Computed values

Task: estimate the Boltzmann equation in r²SCAN+U result for NiCr₂O₇ (space group Cmcm, orthorhombic) (temperature: 300).
Answer: mean phonon Γ/ω at 300 K (r2SCAN+U BTE) 6.65 % and relative contribution of phonon coherences to the lattice thermal conductivity at 300 K (BTE, r2SCAN+U) 27.70 %